Crystal & Symmetry & Method & Remark & Result \\
\hline
GdNiGe2 & Cmcm & DFT-r2SCAN & - & magnetic moment per formula unit 0.00 μB \\
orthorhombic MgFeSn2 & Cmcm, No. 63 & DFT-r2SCAN & - & magnetic moment 0.00 μB/formula unit \\
Mg3Y4Fe2 & P2/m & MS-B86bl & - & total magnetic moment 2.74 μB/formula unit \\
CrPt9Cu2 & P4/mmm & MS1 & another spin order may be lower & magnetic moment 2.88 μB per formula unit \\
tetragonal TiCo2Pd & P4mm, No. 99 & DFT-PBEsol & another spin order may be lower & total spin moment 3.56 μB per formula unit \\
orthorhombic Al3CO2 & Imm2, No. 44 & r2SCAN+rVV10 & - & total spin moment per formula unit 0.00 μB \\
orthorhombic Zr4ON3 & Cmmm, No. 65 & optB86b-vdW & - & magnetic moment 0.00 μB per formula unit \\
orthorhombic SrMn6PdO12 & Immm, No. 71 & DFT-r2SCAN & - & total magnetic moment per formula unit 22.0 μB \\
tetragonal TaVTi4Ga2 & I4/mmm, No. 139 & DFT-PBEsol & another spin order may be lower & total moment μ_tot 1.32 μB per formula unit \\
cubic beryllium sulphate (BeSO4) & P-43n, No. 218 & r2SCAN+rVV10 & - & magnetic moment 0.00 μB per formula unit \\
hexagonal Ti6AgSb2 & P-62m, No. 189 & DFT-r2SCAN & - & net moment 0.00 μB/formula unit \\
hexagonal IrSeBr & P63mc, No. 186 & r2SCAN+rVV10 & - & total moment μ_tot 0.00 μB per formula unit \\